When LaNiGa2 in Cmmm is calculated with r²SCAN (remark: has imaginary modes), the largest imaginary phonon frequency is -26 cm^-1 and the maximum phonon frequency is 276 cm^-1.

We ran r²SCAN on CuAlOSe in P4/nmm and found that its CIE L* is 68, its CIELAB red-green coordinate a* is 1, its CIE b* is -4 and its chroma (C*_ab) is 4.

We ran LDA on a MgZn2Te3(100) slab in I-4m2 (film thickness 10.9 Å) and found that its E_vac − E_VBM is 5.5 eV.

We ran r2SCAN with HSE06 band edges on cadmium substituting for silver (CdAg) in LiAg2PS4 in I-42m and found that its no. of unpaired electrons for defect charge +1 is 0.00, its no. of unpaired electrons for defect charge 0 is 1 and its no. of unpaired electrons for defect charge -1 is 0.00.

When Ba4IrAg2 in C2/m is calculated with r²SCAN, the elastic stiffness C44 is 13.7 GPa, the elastic stiffness C55 is 11.9 GPa, the elastic stiffness C66 is 12.9 GPa, the elastic stiffness C15 is -1.4 GPa, the elastic stiffness C25 is 0.2 GPa and the elastic stiffness C35 is -1.9 GPa.

When RuWO4N in P-1 is calculated with r2SCAN+rVV10, the formation energy per atom is -1.5 eV per atom.

When In3Ga2BSb6 in P3m1 is calculated with LAK (remark: doubtful: it includes the strain energy of another functional's geometry), the formation energy per atom is 0.0 eV per atom.

We ran r2SCAN shifted to the HSE06 gap on BaPoO3 in P21/m and found that its calculated offset of the absorption onset above the band gap is 0.04 eV, its direct absorption edge (α = 10 μm⁻¹) is 3.88 eV, its absorption coefficient at 589 nm from direct transitions is 0.00 per μm and its ideal solar cell efficiency for a 0.5 μm thick absorber with direct absorption only is 12.6 %.

When BaMnS2 in Cmcm is calculated with r2SCAN+rVV10, the dω_max/dP is 10.3 cm-1/GPa, the Gruneisen parameter of the highest phonon mode is 1.29, the minimum mode Grüneisen parameter for frequencies at or above 50 cm-1 is -0.3 and the bulk modulus is 50 GPa.

We ran r²SCAN on TaRhCu in Ama2 and found that its calculated E_g^SOC is 0.00 eV.

We ran LDA on ScRu3B2 in P6/mmm (lattice parameters set to LuRu3B2 values) and found that its electronic DOS in a window of about ±0.2 eV centered on the Fermi energy is 0.634 states/eV per atom.

We ran r²SCAN on PbSn(AsO4)2 in C2/m and found that its 5p orbital population per Sn atom (occupied states) is 0.9, its DOS-weighted average of E − E_VBM over occupied Sn 5p states is -4.85 eV, its 4s orbital population per As atom (occupied states) is 0.5, its DOS-weighted average of E − E_VBM over occupied As 4s states is -8.44 eV, its 4p orbital population per As atom (occupied states) is 1.2 and its DOS-weighted average of E − E_VBM over occupied As 4p states is -4.55 eV.

When Y3Au3Al8 in C2/m is calculated with r²SCAN (remark: metallic, and in good metals electrons carry most of the heat), the Pugh's ratio B/G is 2.01, the longitudinal wave velocity is 4.95 km s⁻¹, the transverse sound velocity is 2.71 km s⁻¹, the v_m is 3.02 km s⁻¹, the θ_D is 337 K and the lower limit of lattice thermal conductivity is 0.81 W/mK.

We ran r²SCAN on beta-hafnium molybdate in C2/c and found that its vibrational free energy at 50 K is 75 meV atom⁻¹, its vibrational free energy at 100 K is 73 meV atom⁻¹, its vibrational free energy at 200 K is 64 meV atom⁻¹, its vibrational free energy at 298 K is 47 meV atom⁻¹, its vibrational free energy at 600 K is -37 meV atom⁻¹ and its vibrational free energy at 1000 K is -203 meV atom⁻¹.

We ran r²SCAN on Mn5PdPt6 in Immm and found that its Bader volume averaged over Mn sites is 10.2 Å3, its Bader volume averaged over Pd sites is 15.1 Å3 and its Bader volume averaged over Pt sites is 18.6 Å3.

When CaMgPBr in R-3m is calculated with r2SCAN+rVV10, the m* of holes parallel to the (001) plane is 0.95 mₑ.